Simulation summary

DFT (r2SCAN) predicts that HfTiAuIn [P4mm] has a magnetic moment of 0.91 μB per formula unit.

hybrid DFT (HSE06) gives GaCa2PN4 [Pmn21] a magnetic moment of 0.00 μB per formula unit.

DFT (r2SCAN) predicts that the Mn-Fe-Pt-Pd compound Mn2Fe3Pt2Pd [Pmm2] (remark: not the ground state; doubtful: it relaxed to a cell whose proportions differ from the given one's by over 8%) has a magnetic moment of 18.36 μB per formula unit.

r2SCAN+rVV10 gives Bi2Sb2Te [R-3m] a magnetic moment of 0.00 μB per formula unit.

r2SCAN+D3 predicts that Nb3SI7 [P3m1] has a magnetic moment of 0.00 μB per formula unit.

DFT-PBEsol predicts that the Mn-Ir compound MnIr3 [P63/mmc] (remark: not the ground state) has a magnetic moment of 1.55 μB per formula unit.

r2SCAN+rVV10 predicts that SnZn3PN5 [P21] has a magnetic moment of 0.00 μB per formula unit.

DFT (r2SCAN) predicts that K2BaCdP2 (potassium barium cadmium phosphide) [Pmc21] has a magnetic moment of 0.00 μB per formula unit.